DFT results

At the r2SCAN+D3(BJ) level, chalcopyrite-type CuPN2 (-2.4% biaxial strain in the (110) plane, other dimensions held) shows a lowest optical phonon at the zone centre (negative if imaginary) of 120.0 cm⁻¹, a mean electronic relative permittivity of 6.052 and a long-wavelength refractive index (mean over directions) of 2.460. At the G0W0@r2SCAN (with r2SCAN's spin-orbit coupling added) level, CaPtO3 (space group Cmcm) shows a calculated least direct gap by G0W0 with spin-orbit coupling of 3.21 eV and a calculated excess of the least direct gap over the band gap by G0W0 with spin-orbit coupling of 0.13 eV.